Calculations on ZrRu<sub>2</sub>Si<sub>2</sub> (space group I4/mmm, No. 139) with r2SCAN meta-GGA yield a mass per unit volume of 7.48 g/cm^3, an energy relative to competing phases of 26 meV/atom, an atomization energy per atom of 6.36 eV/atom and a Fermi-level density of states of 0.32 per eV per atom.
Calculations on Na<sub>2</sub>NiTi<sub>5</sub>O<sub>12</sub> (space group Pm, No. 6) with r2SCAN+rVV10 yield a largest atomic magnetic moment of 1.57 Bohr magnetons, a saturation magnetization of 0.00 T and an energy gain of the FM state over the most stable alternative spin configuration of -15 meV per magnetic atom.
Calculations on Ta<sub>3</sub>Ru<sub>2</sub>Ti (space group P4/mmm, No. 123) with GGA-PBEsol yield a K<sub>0</sub> of 229 GPa.
With r2SCAN meta-GGA, we obtain for fluorite-type PtGa2 (space group Fm-3m) a density of states within about 0.2 eV of the Fermi energy of 0.352 states/eV per atom, a Fermi-surface average of v<sub>F</sub> of 11.40 10⁵ m/s, an isotropic shear modulus μ (Hill approximation) of 23.27 GPa, an isotropic Young's modulus in the Voigt–Reuss–Hill (VRH) scheme of 65.96 GPa, an elastic tensor component C<sub>11</sub> of 153.8 GPa and an elastic tensor component C<sub>12</sub> of 122.7 GPa.
Calculations on Lu<sub>2</sub>TaW<sub>2</sub>Si<sub>4</sub> (space group P2<sub>1</sub>/c, No. 14) with GGA-PBE yield a modulus of rigidity of 107 GPa and an E-modulus of 264 GPa.
In the lab, NaTaO3 (perovskite type, Pnma) shows a density of 7.119 g/cm³ (X-ray cell volume). With r2SCAN meta-GGA, we obtain for sodium tantalate (NaTaO<sub>3</sub>) (space group R-3c, No. 167) a mass per unit volume of 7.08 g/cm^3 and an atomization energy per atom of 6.41 eV/atom.
Calculations on MgAgAs-type YbPdSb with r2SCAN+rVV10 yield a mass per unit volume of 9.55 g/cm^3, an energy relative to competing phases of 41 meV/atom, an atomization energy per atom of 4.21 eV/atom and a Fermi-level density of states of 2.04 per eV per atom.
With r2SCAN meta-GGA, we obtain for Sr2PbO4-type cadmium stannate a net magnetization of 0.00 μB/atom.
With GGA-PBEsol, we obtain for half-Heusler hafnium nickel tin (space group F-43m, No. 216) (+2.4% biaxial strain in the (001) plane) a strain energy of 18.24 meV/atom and a half-trace of the in-plane stress tensor (compression negative) of 6.439 GPa.
With GGA-PBE, we obtain for δ-TiH2 (space group Fm-3m) a density of states within about 0.2 eV of the Fermi energy of 0.582 states/eV per atom and a Fermi-surface average of v<sub>F</sub> of 1.901 10⁵ m/s.
Calculations on hafnium tetrafluoride (HfF<sub>4</sub>) (space group Pnma, No. 62) with r2SCAN meta-GGA yield a net magnetization of 0.00 μB/atom.
With r2SCAN meta-GGA, we obtain for NaLiThN<sub>2</sub> (space group P-3m1, No. 164) a mass per unit volume of 6.67 g/cm^3 and an atomization energy per atom of 4.67 eV/atom.
With r2SCAN meta-GGA, we obtain for WRu3Ga2 (space group P-3m1) an atomic volume of 14.0 Å3/atom.
With CHGNet 0.3.0 (machine-learned potential), we obtain for alpha-germanium telluride (+3% biaxial strain in the (11-20) plane, other dimensions held) a strain energy of 10.77 meV/atom and a half-trace of the in-plane stress tensor (compression negative) of 1.932 GPa.
With WC, we obtain for β-tin Si (space group I41/amd) (remark: doubtful: it includes the strain energy of another functional's geometry) an energy relative to the diamond cubic phase of 215.2 meV/atom.
Experiment gives VO2 (P21/c) a density of 4.68 g/cm³ and a cohesive energy of 5.96 eV per atom (heats of formation). With r2SCAN meta-GGA, we obtain for monoclinic vanadium dioxide (space group P2<sub>1</sub>/c, No. 14) a mass per unit volume of 4.72 g/cm^3, an atomization energy per atom of 6.07 eV/atom and a Fermi-level density of states of 0.42 per eV per atom.
Calculations on a Fe<sub>3</sub>CoB<sub>2</sub>(110) slab (space group Fmm2, No. 42) (5.4 Å film) with CHGNet 0.3.0 (machine-learned potential) yield a surface energy γ of 1.61 J/m2.
Calculations on zinc-blende Sn<sub>0.5</sub>Ge<sub>0.5</sub> (-1.6% biaxial strain in the (001) plane) with GGA-PBEsol yield a speed of sound (longitudinal, polycrystalline) of 4.181 km/s, a transverse acoustic velocity v<sub>T</sub> in polycrystalline form of 2.343 km/s and a Debye temperature derived from elastic moduli of 255.6 K.
With r2SCAN meta-GGA, we obtain for Mn<sub>10</sub>Ir<sub>16</sub>P<sub>3</sub> (space group P4/mmm, No. 123) a mass per unit volume of 15.41 g/cm^3, an energy relative to competing phases of 23 meV/atom, an atomization energy per atom of 5.84 eV/atom and a Fermi-level density of states of 0.47 per eV per atom.
With r2SCAN meta-GGA, we obtain for Bi(BF<sub>4</sub>)F<sub>2</sub> (space group P4/nmm, No. 129) a calculated minimum direct energy gap of 4.64 eV.
With GGA-PBEsol, we obtain for TaV<sub>2</sub>B<sub>6</sub> (space group R-3m, No. 166) a mass per unit volume of 7.806 g/cm^3, an average nearest-neighbour interatomic distance of 1.932 Å, a lattice parameter along the a axis of 5.235 Å, a c of 9.349 Å, an average bond length from Ta to its 12 closest atoms of 2.345 Å and an average bond length from V to its 12 closest atoms of 2.337 Å.
Calculations on GaBNP (space group P-6m2) with PBE+D3(BJ) yield an atomic volume of 14.9 Å3/atom.
Calculations on KHf<sub>2</sub>Se<sub>4</sub> (space group P2/m, No. 10) with GGA-PBE yield a formation energy of -1.37 eV/atom.
With DFT-LDA, we obtain for a 2D sheet of SnP<sub>2</sub>S<sub>6</sub> (space group R3, No. 146) (2 layers) a surface ionization potential (IP) of 6.37 eV.